Task: estimate the r2SCAN result for Mg17Sr2 (P63/mmc).
Answer: unscreened Drude plasma frequency ħω_p 3.64 eV, smallest eigenvalue of the unscreened plasma frequency tensor 3.51 eV, energy of the lowest plasmon mode 10.37 eV, plasmonic FOM (−Re ε/Im ε) at 633 nm 1.6, solar absorptance of an opaque sample 19 % and T_vis of a 10 nm film 24 %

Q: What does r2SCAN give for IrNiSi (Pnma)?
A: The unscreened Drude plasma frequency ħω_p is 3.06 eV, the smallest eigenvalue of the unscreened plasma frequency tensor is 2.76 eV, the energy of the lowest plasmon mode is 23.33 eV, the plasmonic FOM (−Re ε/Im ε) at 633 nm is 0.06, the solar absorptance of an opaque sample is 42 % and the T_vis of a 10 nm film is 22 %.

Q: What does r2SCAN give for MgAgAu4Al2 (R-3m)?
A: The unscreened Drude plasma frequency ħω_p is 8.09 eV, the smallest eigenvalue of the unscreened plasma frequency tensor is 7.86 eV, the energy of the lowest plasmon mode is 14.63 eV, the plasmonic FOM (−Re ε/Im ε) at 633 nm is 0.65, the solar absorptance of an opaque sample is 22 % and the T_vis of a 10 nm film is 18 %.

Q: What does r2SCAN+rVV10 give for AsBrPt (P42/mmc)?
A: The unscreened Drude plasma frequency ħω_p is 2.30 eV, the smallest eigenvalue of the unscreened plasma frequency tensor is 0.46 eV, the energy of the lowest plasmon mode is 18.18 eV, the solar absorptance of an opaque sample is 54 % and the energy width ΔE of the hyperbolic window is 1.68 eV.

Q: What does r2SCAN give for InRhRuSn (Pmmm)?
A: The unscreened Drude plasma frequency ħω_p is 4.22 eV, the smallest eigenvalue of the unscreened plasma frequency tensor is 3.90 eV, the energy of the lowest plasmon mode is 16.61 eV, the solar absorptance of an opaque sample is 47 %, the T_vis of a 10 nm film is 26 % and the energy width ΔE of the hyperbolic window is 0.00 eV.

Task: estimate the r2SCAN result for Cr2VW3 (P4/mmm).
Answer: unscreened Drude plasma frequency ħω_p 5.93 eV, smallest eigenvalue of the unscreened plasma frequency tensor 5.81 eV, energy of the lowest plasmon mode 12.30 eV, solar absorptance of an opaque sample 38 %, T_vis of a 10 nm film 14 % and energy width ΔE of the hyperbolic window 0.00 eV

Q: What does r2SCAN give for Ir3Ni (I4/mmm)?
A: The unscreened Drude plasma frequency ħω_p is 6.49 eV, the smallest eigenvalue of the unscreened plasma frequency tensor is 4.76 eV, the plasmonic FOM (−Re ε/Im ε) at 633 nm is 0.55, the solar absorptance of an opaque sample is 24 %, the T_vis of a 10 nm film is 8 % and the energy width ΔE of the hyperbolic window is 0.00 eV.

Task: estimate the r2SCAN result for AgCa4Pt3 (R-3m).
Answer: unscreened Drude plasma frequency ħω_p 4.52 eV, energy of the lowest plasmon mode 10.20 eV, plasmonic FOM (−Re ε/Im ε) at 633 nm 0.58, solar absorptance of an opaque sample 36 %, T_vis of a 10 nm film 32 % and energy width ΔE of the hyperbolic window 0.00 eV

Task: estimate the r2SCAN result for Hf2IrRu (P4/mmm).
Answer: unscreened Drude plasma frequency ħω_p 5.31 eV, smallest eigenvalue of the unscreened plasma frequency tensor 4.05 eV, energy of the lowest plasmon mode 15.79 eV, solar absorptance of an opaque sample 44 %, T_vis of a 10 nm film 32 % and energy width ΔE of the hyperbolic window 0.00 eV

Q: What does r2SCAN give for TaNi12Sn3 (P4/mmm)?
A: The unscreened Drude plasma frequency ħω_p is 2.06 eV, the smallest eigenvalue of the unscreened plasma frequency tensor is 1.33 eV, the energy of the lowest plasmon mode is 16.73 eV, the plasmonic FOM (−Re ε/Im ε) at 633 nm is 0.45, the solar absorptance of an opaque sample is 37 % and the T_vis of a 10 nm film is 23 %.

Q: What does r2SCAN give for Co4Sc5Si10 (P4/mbm)?
A: The unscreened Drude plasma frequency ħω_p is 2.99 eV, the smallest eigenvalue of the unscreened plasma frequency tensor is 1.89 eV, the energy of the lowest plasmon mode is 18.99 eV, the solar absorptance of an opaque sample is 47 %, the T_vis of a 10 nm film is 26 % and the energy width ΔE of the hyperbolic window is 0.00 eV.

Task: estimate the r2SCAN result for Al5Ga6Y (Cmmm).
Answer: unscreened Drude plasma frequency ħω_p 7.19 eV, smallest eigenvalue of the unscreened plasma frequency tensor 6.82 eV, energy of the lowest plasmon mode 14.44 eV, plasmonic FOM (−Re ε/Im ε) at 633 nm 1.1, solar absorptance of an opaque sample 16 % and T_vis of a 10 nm film 8 %

Task: estimate the r2SCAN result for Ni2PtSb (P4/mmm).
Answer: unscreened Drude plasma frequency ħω_p 4.12 eV, smallest eigenvalue of the unscreened plasma frequency tensor 2.40 eV, energy of the lowest plasmon mode 16.09 eV, plasmonic FOM (−Re ε/Im ε) at 633 nm 0.28, solar absorptance of an opaque sample 40 % and T_vis of a 10 nm film 20 %

Task: estimate the r2SCAN result for GePt4Si3Y2 (P-4m2).
Answer: unscreened Drude plasma frequency ħω_p 4.97 eV, smallest eigenvalue of the unscreened plasma frequency tensor 3.58 eV, energy of the lowest plasmon mode 18.23 eV, plasmonic FOM (−Re ε/Im ε) at 633 nm 0.17, solar absorptance of an opaque sample 43 % and T_vis of a 10 nm film 37 %

Q: What does r2SCAN give for La3Ru (Pnma)?
A: The unscreened Drude plasma frequency ħω_p is 1.82 eV, the smallest eigenvalue of the unscreened plasma frequency tensor is 1.76 eV, the energy of the lowest plasmon mode is 10.11 eV, the plasmonic FOM (−Re ε/Im ε) at 633 nm is 0.18, the solar absorptance of an opaque sample is 39 % and the T_vis of a 10 nm film is 22 %.

Task: estimate the r2SCAN result for MgNiAs (P4/nmm).
Answer: unscreened Drude plasma frequency ħω_p 4.02 eV, smallest eigenvalue of the unscreened plasma frequency tensor 3.57 eV, energy of the lowest plasmon mode 17.52 eV, solar absorptance of an opaque sample 54 %, T_vis of a 10 nm film 46 % and energy width ΔE of the hyperbolic window 0.00 eV

Q: What does r2SCAN give for Hf2Pd9Y (P4/mmm)?
A: The unscreened Drude plasma frequency ħω_p is 3.50 eV, the smallest eigenvalue of the unscreened plasma frequency tensor is 3.39 eV, the energy of the lowest plasmon mode is 9.74 eV, the solar absorptance of an opaque sample is 48 %, the T_vis of a 10 nm film is 10 % and the energy width ΔE of the hyperbolic window is 0.00 eV.

Task: estimate the r2SCAN result for BaMg10Zn2 (Fmmm).
Answer: unscreened Drude plasma frequency ħω_p 4.17 eV, smallest eigenvalue of the unscreened plasma frequency tensor 3.42 eV, energy of the lowest plasmon mode 10.36 eV, plasmonic FOM (−Re ε/Im ε) at 633 nm 1.4, solar absorptance of an opaque sample 20 % and T_vis of a 10 nm film 22 %

Task: estimate the r2SCAN result for Co2IrZr6 (Immm).
Answer: unscreened Drude plasma frequency ħω_p 2.12 eV, smallest eigenvalue of the unscreened plasma frequency tensor 1.80 eV, energy of the lowest plasmon mode 17.51 eV, solar absorptance of an opaque sample 40 %, T_vis of a 10 nm film 16 % and energy width ΔE of the hyperbolic window 0.00 eV

Task: estimate the r2SCAN result for TmMn6Ge6 (P6/mmm).
Answer: unscreened Drude plasma frequency ħω_p 2.08 eV, smallest eigenvalue of the unscreened plasma frequency tensor 1.36 eV, energy of the lowest plasmon mode 19.22 eV, solar absorptance of an opaque sample 47 %, T_vis of a 10 nm film 24 % and energy width ΔE of the hyperbolic window 0.00 eV

Task: estimate the r2SCAN result for BS3Zr4 (Cmmm).
Answer: unscreened Drude plasma frequency ħω_p 3.75 eV, smallest eigenvalue of the unscreened plasma frequency tensor 2.64 eV, energy of the lowest plasmon mode 19.88 eV, plasmonic FOM (−Re ε/Im ε) at 633 nm 0.13, solar absorptance of an opaque sample 47 % and T_vis of a 10 nm film 36 %

Task: estimate the r2SCAN result for AuGe2Pd (P-3m1).
Answer: unscreened Drude plasma frequency ħω_p 6.85 eV, smallest eigenvalue of the unscreened plasma frequency tensor 6.31 eV, energy of the lowest plasmon mode 11.48 eV, plasmonic FOM (−Re ε/Im ε) at 633 nm 0.76, solar absorptance of an opaque sample 27 % and T_vis of a 10 nm film 21 %

Task: estimate the r2SCAN result for CSc2 (Cmcm).
Answer: unscreened Drude plasma frequency ħω_p 1.94 eV, smallest eigenvalue of the unscreened plasma frequency tensor 1.31 eV, energy of the lowest plasmon mode 11.84 eV, solar absorptance of an opaque sample 59 %, T_vis of a 10 nm film 38 % and energy width ΔE of the hyperbolic window 0.00 eV

Q: What does r2SCAN give for MnCoRuAl (F-43m)?
A: The unscreened Drude plasma frequency ħω_p is 3.21 eV, the energy of the lowest plasmon mode is 18.98 eV, the solar absorptance of an opaque sample is 45 %, the T_vis of a 10 nm film is 17 % and the average interband dielectric loss factor ε″ over the 800–2500 nm band is 29.

Task: estimate the r2SCAN+rVV10 result for CaNiBi2 (P4/nmm).
Answer: unscreened Drude plasma frequency ħω_p 5.32 eV, smallest eigenvalue of the unscreened plasma frequency tensor 1.93 eV, energy of the lowest plasmon mode 14.02 eV, plasmonic FOM (−Re ε/Im ε) at 633 nm 0.91, solar absorptance of an opaque sample 34 % and T_vis of a 10 nm film 45 %

Q: What does r2SCAN give for CaIrGe (P4/nmm)?
A: The unscreened Drude plasma frequency ħω_p is 3.52 eV, the smallest eigenvalue of the unscreened plasma frequency tensor is 3.26 eV, the energy of the lowest plasmon mode is 14.44 eV, the solar absorptance of an opaque sample is 53 %, the T_vis of a 10 nm film is 30 % and the energy width ΔE of the hyperbolic window is 0.00 eV.

Task: estimate the r2SCAN result for Hf2Pd9Sn (P4/mmm).
Answer: unscreened Drude plasma frequency ħω_p 2.30 eV, smallest eigenvalue of the unscreened plasma frequency tensor 1.45 eV, solar absorptance of an opaque sample 42 %, T_vis of a 10 nm film 12 %, energy width ΔE of the hyperbolic window 0.00 eV and average interband dielectric loss factor ε″ over the 800–2500 nm band 25

Task: estimate the r2SCAN result for Fe3Al2Si (P-3m1).
Answer: unscreened Drude plasma frequency ħω_p 3.65 eV, solar absorptance of an opaque sample 48 %, T_vis of a 10 nm film 34 % and average interband dielectric loss factor ε″ over the 800–2500 nm band 25

Q: What does r2SCAN give for Fe3Sn (Pm-3m)?
A: The unscreened Drude plasma frequency ħω_p is 5.79 eV, the energy of the lowest plasmon mode is 16.72 eV, the plasmonic FOM (−Re ε/Im ε) at 633 nm is 0.57, the solar absorptance of an opaque sample is 36 %, the T_vis of a 10 nm film is 30 % and the average interband dielectric loss factor ε″ over the 800–2500 nm band is 29.